At the rigid-ion Morse (force field) level, Mg2Zn3O5 in R3m shows a volume of the unit cell (hexagonal axes) of 355.0 Å³ and a number of atoms in the cell of 30.
According to PBEsol, BaO₆Br₂ in C2/c, No. 15 has a volume of the unit cell (36 atoms) of 642.1 Å³.
At the r2SCAN level, Ni₃Ga₂Ge in P2₁2₁2₁, No. 19 shows a unit cell volume (24 atoms) of 295.4 Å³.
According to PET-OMat-S (machine-learned potential), alpha-quartz BeF₂ has a cell volume V (9 atoms) of 107.1 Å³.
According to r2SCAN+rVV10, MnSbTe₂I in P3m1, No. 156 has a conventional cell volume of 159.0 Å³, a number of atoms in the cell of 5 and a volume per atom of 31.81 Å³.
At the r2SCAN level, MnPd₅Pt₂ in Pbam, No. 55 shows a unit cell volume of 238.9 Å³ and a number of formula units Z of 2.
At the PBEsol level, SiSn in P3m1 shows a volume of the unit cell of 214.7 Å³ and a number of formula units Z of 4.
According to LDA, YAg₂Si₂ in I4/mmm, No. 139 has a conventional cell volume of 174.4 Å³, a number of atoms in the cell of 10 and a volume per atom of 17.44 Å³.
At the MACE-MPA-0 (machine-learned potential) level, Mg₄SnSb in P4/mmm, No. 123 shows a unit cell volume (6 atoms) of 158.0 Å³ and a volume per atom of 26.33 Å³.
According to PBEsol, Na₉Ba₄O in R3, No. 146 has a volume of the unit cell (hexagonal axes) of 1755 Å³ and a number of formula units Z of 3.
At the PBE level, OsSb2 in Pa-3 shows a conventional cell volume (12 atoms) of 275.3 Å³ and a volume per atom of 22.94 Å³.
At the PET-OMat-S (machine-learned potential) level, SrVPb2 in I4/mmm shows a unit cell volume (16 atoms) of 483.8 Å³.
At the r2SCAN level, V₅Pd₇ in C2/m, No. 12 shows a conventional cell volume (Z = 2) of 336.9 Å³.
At the r2SCAN+D3(BJ) level, β-InSe in P6₃/mmc, No. 194 shows a unit cell volume of 237.5 Å³ and a number of formula units Z of 4.
At the r2SCAN level, Ti4AuSnC2 in P-6m2 shows a unit cell volume of 114.9 Å³ and a number of atoms in the cell of 8.
According to r2SCAN+rVV10, ScTi₄Te₈ in R3̄m, No. 166 has a volume of the unit cell (hexagonal axes, 39 atoms) of 1064 Å³.